Formula; Symmetry; Theory; Bulk modulus [GPa]; experiment
V2Ru3Be; P4/mmm; r²SCAN; 259; -
Co2 Hf2 Mo1 Ta1; Fmm2, orthorhombic; SevenNet-l3i5 (machine-learned potential); 192; -
Lu2 O7 Si2; C2/m, monoclinic; r²SCAN; 158; -
As1 In1 Te3; P2₁/m, monoclinic; r2SCAN+rVV10; 32; -
Li1 Nb1 Rh1 Tl1; F4̄3m, cubic; optB88-vdW; 136; -
ScSn2O3F; Cm; r²SCAN; 27; -
4H-ZnSe; -; r²SCAN; 65; ZnSe (zincblende, F-43m): bulk modulus 62 GPa (ultrasonic)
Bi1 Sb1 Tl2; I4̄2d, tetragonal; PET-MAD-S 1.6 (machine-learned potential); 37; -
Al1 Fe4 Si2 V1; R3̄m, rhombohedral; r²SCAN; 262; -
Ag4 Al2 Y3; C2/m, monoclinic; PET-OMat-S (machine-learned potential); 67; -
Al1 Hf4; I4/m, tetragonal; SevenNet-0 (machine-learned potential); 109; -
Br2 Cl4 Rb2 Ti1; I4/mmm, tetragonal; PET-OMAD-S (machine-learned potential); 13; -
Ta3AsP2; P-6m2; GGA-PBEsol; 206; -
Ag1 Bi1 Ti4; Cmmm, orthorhombic; r²SCAN; 105; -
Al5 Co2 Ni1 Pd2; P1̄, triclinic; MACE-MPA-0 (machine-learned potential); 167; -
Ba1 Nb3 O6; P6̄2m, hexagonal; GGA-PBEsol; 126; -